Li2CaBr4 (C2/m) by DFT-r2SCAN => volume of the unit cell (14 atoms) 402.2 Å³
Cu₃MoS₄ (P4̄3m, no. 215) by DFT-r2SCAN => unit cell volume 162.0 Å³, number of atoms in the cell 8
HgPbS₂ (P4̄m2, no. 115) by DFT (LDA) => unit cell volume (Z = 1) 115.1 Å³
B₉P₁₁ (Pm, no. 6) by r²SCAN+rVV10 => unit cell volume (20 atoms) 263.4 Å³, volume per atom 13.17 Å³
Ba5SrLa2Fe4O15 (Cc) by r²SCAN+U => conventional cell volume 1711 Å³, number of formula units Z 4, volume per atom 15.84 Å³
Bi₂ClInS₄ (C2/m, no. 12) by DFT-r2SCAN => cell volume V (Z = 2) 386.7 Å³
LaPRu (P6₃/mmc, no. 194) by DFT-PBEsol => unit cell volume 119.6 Å³, number of atoms in the cell 6
GaInTe₂ (I4/mcm, no. 140) by CHGNet 0.3.0 (machine-learned potential) => cell volume V 508.2 Å³, number of formula units Z 4
C₇H₆AgF₃N₂O₂ (P1̄, no. 2) by r²SCAN+rVV10 => unit cell volume 426.7 Å³, number of formula units Z 2, volume per atom 10.16 Å³
MoSnTe₄ (P6̄m2, no. 187) by rVV10 => conventional cell volume 177.5 Å³, number of atoms in the cell 6
Au₆La₂Zn (P3̄m1, no. 164) by r²SCAN+rVV10+SOC => volume of the unit cell 189.2 Å³, number of atoms in the cell 9, volume per atom 21.02 Å³
AuRbSe₂Te (C2/c, no. 15) by r²SCAN+D3(BJ)-ATM => unit cell volume (20 atoms) 633.4 Å³, volume per atom 31.67 Å³
Al₄As₃In₂N₃ (P3m1, no. 156) by DFT-r2SCAN => unit cell volume 215.4 Å³, number of formula units Z 1
Mo₄NbW (Cmm2, no. 35) by r²SCAN+D3(BJ)-ATM+SOC => volume of the unit cell 191.0 Å³, number of atoms in the cell 12
Br₂C₂Ir₂La₃ (Immm, no. 71) by r²SCAN+rVV10 => conventional cell volume 403.2 Å³, number of formula units Z 2
In3GaTe4 (I422) by MACE-MPA-0 (machine-learned potential) => unit cell volume (16 atoms) 520.4 Å³